Calculations on tetragonal SrPr2Sc2O7 [I4/mmm, no. 139] with r2SCAN yield an electric field gradient (EFG) Vzz at strontium nuclei of 3.31 ×10²¹ V/m², a ηQ(Sr) of 0.00, a Sr quadrupolar coupling magnitude of 24.4 MHz, a highest zero-field quadrupole resonance frequency of the Sr nuclei of 4.07 MHz, an electric field gradient (EFG) Vzz at scandium nuclei of 3.28 ×10²¹ V/m² and a ηQ(Sc) of 0.00.
With r2SCAN, we obtain for orthorhombic MnGaAl3 [Imma, no. 74] an electric field gradient (EFG) Vzz at manganese nuclei of -1.82 ×10²¹ V/m², a ηQ(Mn) of 0.73, a Mn quadrupolar coupling magnitude of 14.5 MHz, a highest zero-field quadrupole resonance frequency of the Mn nuclei of 4.02 MHz, an electric field gradient (EFG) Vzz at gallium nuclei of -14.1 ×10²¹ V/m² and a ηQ(Ga) of 0.30.
Calculations on orthorhombic ScHf5Zr2 [Fmm2, no. 42] with r2SCAN yield an electric field gradient (EFG) Vzz at scandium nuclei of 2.25 ×10²¹ V/m², a ηQ(Sc) of 0.02, a Sc quadrupolar coupling magnitude of 11.9 MHz, a highest zero-field quadrupole resonance frequency of the Sc nuclei of 2.56 MHz, an electric field gradient (EFG) Vzz at zirconium nuclei of 5.51 ×10²¹ V/m² and a ηQ(Zr) of 0.02.
Calculations on monoclinic Ag2CuAlO4 [P2/m, no. 10] with r2SCAN+U yield an electric field gradient (EFG) Vzz at copper nuclei of -0.75 ×10²¹ V/m², a ηQ(Cu) of 0.06, a Cu quadrupolar coupling magnitude of 4.01 MHz, a highest zero-field quadrupole resonance frequency of the Cu nuclei of 2.01 MHz, an electric field gradient (EFG) Vzz at aluminum nuclei of 1.05 ×10²¹ V/m² and a ηQ(Al) of 0.20.